| Crystal | Space group | Theory | Conventional cell volume [Å³] | Number of atoms in the cell |
|---|---|---|---|---|
| CsSnSb | P6<sub>3</sub>mc | r2SCAN+rVV10 | 244.3 | 6 |